With BLYP, we obtain for ThCr2Si2-type Pd2BaAs2 a unit cell volume of 242.3 Å³, a number of formula units Z of 2 and a volume per atom of 24.23 Å³.